First-principles data

compound & space group & method & remark & result \\
\hline
triclinic AlRbSn$_2$Te$_6$ & P1 & r²SCAN+rVV10 & - & magnetic moment per formula unit 0.00 μB \\
Ni3Sn-type InSc$_3$ & - & BEEF-vdW & - & magnetic moment 1.67 μB/formula unit \\
monoclinic CoRu$_2$ & C2/c & r²SCAN+rVV10 & another spin order may be lower & net magnetic moment 1.62 μB/formula unit \\
Ta4Ni4B3 & P-6m2 & r2SCAN meta-GGA & - & magnetic moment 0.00 μB per formula unit \\
TiMo2 & I4/mmm & r²SCAN+D4 & - & magnetic moment 0.00 μB per formula unit \\
tetragonal Ba$_2$O$_7$Pa$_2$ & I4/mmm & r2SCAN meta-GGA & - & net moment 0.00 μB/formula unit \\
tetragonal B$_2$MgMn$_2$ & I4/mmm & DFT (PBEsol) & another spin order may be lower & net moment per formula unit 0.89 μB \\
rhombohedral HgSn$_3$ & R-3m & r²SCAN+rVV10 & - & total magnetic moment 0.00 μB per formula unit \\
perovskite KCoF3 & Pm-3m & r2SCAN meta-GGA & in its own antiferromagnetic order & net magnetic moment 0.00 μB per formula unit \\
tetragonal CSc$_3$Si & P4/mbm & DFT (PBE) & - & magnetic moment per formula unit 0.00 μB \\
monoclinic LaN$_2$V & C2 & r2SCAN meta-GGA & - & net magnetic moment 0.00 μB per formula unit \\
KOCN & R-3m & r2SCAN meta-GGA & - & net magnetic moment 0.00 μB/formula unit \\
SmTlSe2 & R-3m & HISS & other calculations of this phase find no net moment & net magnetic moment 5.17 μB/formula unit \\
YTiSi & P4/nmm & r2SCAN meta-GGA & - & magnetic moment 0.44 μB/formula unit \\
rhombohedral La$_3$Mn$_2$O$_{14}$Sb$_3$ & R-3m & r2SCAN meta-GGA & other calculations of this phase find no net moment & net magnetic moment 10.00 μB per formula unit \\
cubic CNi$_2$PW$_3$ & Fd-3m & r2SCAN meta-GGA & - & total magnetic moment per formula unit 0.00 μB \\
double perovskite BiCs$_2$F$_6$K & - & HSE06 hybrid DFT & - & net moment 0.00 μB/formula unit \\
NaBa2Fe3O7 & P-421m & r²SCAN+U & - & total spin moment 0.00 μB per formula unit \\
monoclinic B$_{11}$K$_3$Si$_5$ & Cm & r²SCAN+rVV10 & - & net magnetic moment 0.00 μB per formula unit \\
hexagonal La$_6$RuSb$_2$ & P-62m & r²SCAN+rVV10 & - & net magnetic moment 2.33 μB per formula unit \\
orthorhombic Ni$_3$P$_3$V & Pmn2$_1$ & r²SCAN+rVV10 & - & magnetic moment 0.00 μB/formula unit \\
tetragonal CaCr$_2$O$_4$Sr & I4/mmm & PBE+U & not the ground state & net moment 7.98 μB/formula unit \\
Pb2TiMnO6 & Fm-3m & DFT-LDA & not the ground state & total magnetic moment per formula unit 3.0 μB \\
monoclinic CsHSeSi & P2$_1$/m & r²SCAN+rVV10 & - & total magnetic moment 0.00 μB/formula unit \\
monoclinic Bi$_{17}$K$_{15}$O$_{32}$ & C2 & r²SCAN+rVV10 & - & magnetic moment per formula unit 0.00 μB \\
MnW & Pm-3m & SCAN & doubtful & net magnetic moment 1.15 μB/formula unit \\
monoclinic NiPtSe$_4$ & P2/m & r²SCAN+rVV10 & - & magnetic moment 0.23 μB per formula unit \\
beta-KSiH3 & Pnma & r2SCAN meta-GGA & - & net magnetic moment 0.00 μB/formula unit \\
orthorhombic FeMgNiO$_4$ & Imma & r²SCAN+U & - & total magnetic moment per formula unit 6.00 μB \\
tetragonal AlInNa$_2$Te$_4$ & I-4 & r²SCAN+rVV10 & - & net magnetisation per formula unit 0.00 μB \\
cubic K$_3$MoSe$_4$ & I-43m & r2SCAN meta-GGA & another spin order may be lower & total spin moment 1.00 μB per formula unit \\
orthorhombic Cl$_4$FeLi$_2$ & Cmmm & r²SCAN+U & - & magnetic moment 0.00 μB/formula unit \\